First-principles data

MnFe6Co in #166, O at an interstitial site (O_i) by r²SCAN => relaxation volume Ω_rel of an interstitial oxygen atom 9.6 Å³, difference in total cell magnetic moment (with minus without one interstitial O atom) 1.56 μ_B